Calculated properties

hexagonal Cu7Ti (P-6m2) by PBEsol+DMFT → electronic heat capacity coefficient γ 12.072 mJ/(mol K²)
a-C-B (34 at.% B, balance C, density 2.006 g/cm³) by r²SCAN+rVV10 (remark: a learned potential made the glass) → vibrational entropy at 300 K 0.858 k_B per atom, zero-point energy 142 meV/atom
orthorhombic InCu3O6 (Cmmm) by PBEsol+DMFT → electronic heat capacity coefficient γ 26.54 mJ/(mol K²)
orthorhombic Ir3RuNb2 (Cmmm) by r2SCAN → energy above hull 0.0 meV/atom, cohesive energy 7.35 eV/atom, states at Fermi level 0.41 per eV per atom, unenhanced Sommerfeld coefficient 5.82 mJ/(mol K²), density 15.78 g/cm³, formation energy with spin-orbit coupling -0.592 eV/atom